cubic LaIn$_{3}$ (Pm$\bar{3}$m), +1.5% uniaxial strain along [110] by PBE+D3(BJ) (remark: doubtful) -> Fermi velocity averaged over the Fermi surface 5.779 10⁵ m/s